DFT results

NiGe3P4 in I-42m by r²SCAN => phonon entropy at 50 K 13.6 J/(mol K), phonon entropy at 100 K 52.8 J/(mol K), phonon entropy at 200 K 134.4 J/(mol K), phonon entropy at 298 K 198.4 J/(mol K), phonon entropy at 600 K 327.2 J/(mol K), phonon entropy at 1000 K 427.2 J/(mol K)
Fe5CuAl6 in Cmmm by r²SCAN => hull distance 21 meV per atom, cohesive energy Ec 4.29 eV/atom, DOS at the Fermi level 0.28 per eV per atom, band value of the electronic specific heat coefficient 7.8 mJ/(mol K²), calculated density 5.48 g/cc
A15 V3Sn by PBEsol+DMFT => Sommerfeld coefficient 20.436 mJ/(mol K²)
FePd2Au3 in P-1 by r²SCAN => hull distance 32 meV per atom, cohesive energy Ec 3.94 eV/atom, DOS at the Fermi level 0.45 per eV per atom, band value of the electronic specific heat coefficient 6.36 mJ/(mol K²), calculated density 14.98 g/cc, formation energy E_f calculated with spin–orbit coupling (SOC) -0.092 eV/atom
1T-NbTe2 in P-3m1 by PBEsol+DMFT => Sommerfeld coefficient 5.823 mJ/(mol K²); vs lab value: NbTe2 (C2/m): Sommerfeld coefficient = 3 mJ/(mol K²)
L21 TaCo2Al, (110) in-plane biaxial strain of +2% by PBEsol+DMFT => Sommerfeld coefficient 21.196 mJ/(mol K²)
TiPt7BeSi in I4mm by a learned potential, harmonic, on a structure that the potential relaxed and DFT didn't => upper-to-lower edge frequency ratio of the lowest phonon band gap (machine-learning potential, 1 if no gap) 1.33, MLIP zero-point energy E_ZPE 36.3 meV per atom, MLIP vibrational entropy S_vib at 298 K 320 J/(mol K)
a-Se0.67Te0.12Sb0.11Ge0.1 by r²SCAN+rVV10 (remark: a learned potential made the glass) => S_vib at room temperature 5.30 k_B per atom, ZPE 23.9 meV per atom